Simulation summary

ordered Al$_{1.5}$In$_{0.5}$BPAs$_2$ (space group No. 5) by MACE-MPA-0+D3(BJ) (machine-learned potential) -> unit cell volume (24 atoms) 472.8 Å³
NaAg$_2$(HF$_2$)F$_2$ (space group No. 42) by r2SCAN meta-GGA -> unit cell volume 456.3 Å³, number of formula units Z 4
CuNiO$_2$ (space group No. 12) by SevenNet-0 (machine-learned potential) -> unit cell volume 87.43 Å³, number of atoms in the cell 8, volume per atom 10.93 Å³
GdPd$_3$ (space group No. 221) by r2SCAN meta-GGA -> unit cell volume (4 atoms) 69.68 Å³
Cd$_3$PbS$_2$Te$_2$ (space group No. 160) by HISS+SOC -> unit cell volume (hexagonal axes, 24 atoms) 759.6 Å³
Ti2Ga (space group P63/mmc) by r2SCAN0 -> unit cell volume 97.44 Å³, number of atoms in the cell 6, volume per atom 16.24 Å³
NaMgF$_3$ (space group No. 63) by r2SCAN meta-GGA -> unit cell volume 218.0 Å³, number of formula units Z 4, volume per atom 10.90 Å³
CdIn$_2$Se$_4$ (space group No. 42) by DFT (PBEsol) -> unit cell volume 784.3 Å³, number of formula units Z 4
Mg$_8$Ni$_2$In (space group No. 12) by r2SCAN meta-GGA -> unit cell volume 417.1 Å³, number of formula units Z 2
Mg$_3$CdTa$_2$O$_9$ (space group No. 143) by r2SCAN+rVV10 -> unit cell volume (30 atoms) 336.6 Å³
MnNi (space group No. 123) by PBE0 -> unit cell volume (Z = 1) 25.88 Å³
chalcopyrite CdGeAs$_2$ (space group No. 122) by rVV10 -> unit cell volume 428.5 Å³, number of atoms in the cell 16